When a CuPt5Se8(3 1 1) slab (F-43m, No. 216) is calculated with r2SCAN, the surface formation energy is 0.68 J/m2.
We ran r²SCAN+rVV10 on the (0 0 1) surface of silver bismuth sulphide (AgBiS2) (P4/mmm, No. 123) (remark: perhaps lowered by a distortion) and found that its surface formation energy is 0.38 J/m2.
We ran r2SCAN on an A15 V3Au(2 1 1) slab (Pm-3n, No. 223) and found that its surface formation energy is 2.26 J/m2.
We ran r²SCAN+rVV10 on a ZrP2S7(1 0 0) slab (Fddd, No. 70) and found that its surface formation energy is 0.27 J/m2.